## Sn3SeS2 [P-3m1]
r2SCAN + SOC results
remark: The undoped crystal's own electrons and holes change the coefficient by 10 μV/K or more up to 10¹⁹ per cm³ at 300 K, up to 10²⁰ at 600 K and up to 10²⁰ at 900 K, and the second set's often at heavier doping and lower temperature too. Those values, of which some even have their sign reversed, hang on the gap, and on giving electrons and holes the same relaxation time. r2SCAN usually makes a gap too narrow. HSE06 gives these bands a gap of 0.16 eV
intrinsic carrier conc. (T = 300 K): 1.1e+18 cm^-3
intrinsic carrier conc. (T = 600 K): 1.4e+19 cm^-3
intrinsic carrier conc. (T = 900 K): 4.2e+19 cm^-3